First-principles data

H4 Rb4 S3 Te1 [P1], in the unit cell of K₄H₄TeS₃ / GGA-PBEsol (remark: without LO-TO splitting) / highest optical phonon frequency at Γ: 4019 cm^-1
Ac1 K2 Sc1 Se4 [P2/m] / EV93 / mean electronic dielectric constant ε_∞: 5.210 / static refractive index n(0) averaged over directions: 2.283
InGaZnO4 [P2/m], N on O's site next to Sn on Ga's site, an ordered alloy / HSE (remark: the host may rearrange around N_O–Sn_Ga(+3); the host may rearrange around N_O(+2)) / binding energy E_b (positive means attraction) for N(O)²⁺ + Sn(Ga)¹⁺ -> (N(O)–Sn(Ga))³⁺: -0.76 eV
Nb3Pt on AlAs(110) / r²SCAN / specific interface energy γ_i: 1.07 J m-2
O12 Te1 Tl6 [R3̄], holes / r2SCAN with spin–orbit coupling (remark: The undoped crystal's own electrons and holes change the coefficient by 10 μV/K or more up to 10²⁰ per cm³ at 300 K, up to 10²¹ at 600 K and up to 10²¹ at 900 K, and the second set's often at heavier doping and lower temperature too. Those values, of which some even have their sign reversed, hang on the gap, and on giving electrons and holes the same relaxation time. r2SCAN usually makes a gap too narrow. HSE06 gives these bands a gap of 0.81 eV; The holes are so heavy that they may hop rather than move in bands, which the calculation assumes) / thermopower at 300 K for a doping level of 1e+18 cm⁻³: -128 μV/K / thermopower at 300 K for a doping level of 1e+19 cm⁻³: -114 μV/K / thermopower at 300 K for a doping level of 1e+20 cm⁻³: 239 μV/K / thermopower at 300 K for a doping level of 1e+21 cm⁻³: 182 μV/K
Li1 Ni2 P2 [I4/mmm] / r²SCAN / √⟨u²⟩ per Cartesian component for Li at 0 K: 0.104 Å / √⟨u²⟩ per Cartesian component for Ni at 0 K: 0.043 Å / √⟨u²⟩ per Cartesian component for P at 0 K: 0.046 Å
ordered Cd₀.₄Mg₀.₄Zn₀.₂Se [R3m] / GGA-PBEsol (remark: without LO-TO splitting) / highest optical phonon frequency at Γ: 312 cm^-1
cadmium diarsenide [I4₁22], Cu(Cd), 1/8 substitution / r²SCAN / theoretical largest eigenvalue gap in the neighborhood of the Fermi level: 0.581 eV / theoretical highest occupied to lowest unoccupied eigenvalue gap: 0.000 eV; vs observed: undoped CdAs2 (I4122): band gap = 1.0 eV (approximate value, crystalline)
CdHgZn4Se2Te4 [C222], 1 + 1 superlattice / r²SCAN / formation energy from the elements: -0.41 eV per atom
beta-MoSi2 [P6222], -0.8% biaxial strain in the (10-10) plane / HSE / theoretical E_g (direct): 1.082 eV / E(ε) − E(0): 3.049 meV atom⁻¹ / mean biaxial stress (tension positive): -4.536 GPa
Mg1 S4 V2 [C2/m], in the unit cell of MgV₂Se₄ / HISS / magnetization M: 0.57 μB/atom
ordered CaI₀.₅Cl₁.₅ [Cm] / rVV10 / formation energy from the elements: -2.45 eV per atom
interface between Ag (111) and LiNbO₃ (112̄0) (lithium niobate structure) / r2SCAN+rVV10 (remark: this method failed a lab check: a work of adhesion's change between two substrates) / work of separation W_sep: 0.62 J m-2 / interfacial work of adhesion (bounded above by 2γ of the metal): 0.62 J m-2 / Young contact angle θ_Y: 120 deg
La3Ni2Ir7 [R-3m], 193Ir Mössbauer spectrum / r²SCAN / mean isomer shift δ with respect to metallic iridium: 1.19 mm/s
Pnnm OsAs2(101) on P-43n Ag3PO4(100) / r2SCAN+rVV10 with HSE06 band edges / band offset VBM(film) − VBM(substrate): 1.47 eV / band offset CBM(film) − CBM(substrate): 0.96 eV
Bi(SeO3)Cl [P212121] / r2SCAN+rVV10 / magnetization M: 0.00 μB/atom
SnSe₂ (0001) [P3̄m1] grown on MoS₂ (0001) [R3m] / r2SCAN+rVV10 with HSE06 band edges / band offset VBM(film) − VBM(substrate): -0.60 eV / band offset CBM(film) − CBM(substrate): -0.75 eV
ordered BaSe₀.₅Te₀.₅ [Pmmn], (0 1 0) surface plane, film thickness 13.5 Å / DFT-LDA (remark: doubtful: it includes the strain energy of another functional's geometry) / surface energy: 0.39 J m-2
monolayer SnSe₂ stacked on monolayer WSe₂ / HSE06 with r2SCAN's spin-orbit shift / theoretical energy gap of the bottom layer: 1.72 eV / theoretical energy gap of the top layer: 1.45 eV
Al3 La1 O7 Sr1 [Cmm2] / r²SCAN / modulus of elasticity in shear: 58.8 GPa / modulus of elasticity in tension: 151 GPa / Poisson's ratio: 0.29 / crystal density: 4.27 g cm⁻³ / incompressibility K: 118 GPa / universal anisotropic index: 0.18
S [Cmcm], at 6 GPa / DFT-LDA / minimum optical phonon frequency ω_min at the Γ point (imaginary modes negative): 106.6 cm^-1
KGa2Cl7 [Pna21] / r2SCAN+rVV10 / formation energy from the elements: -1.63 eV per atom
Nb₂AlC MAX phase / r²SCAN / bulk modulus B_0: 186 GPa; vs observed: bulk modulus = 165 GPa (sound velocities)
B4 Mo3 O12 Pb1 [C2] / r2SCAN+U / valence-band separation E_v1 − E_v2 within the VBM spin channel: 0.01 eV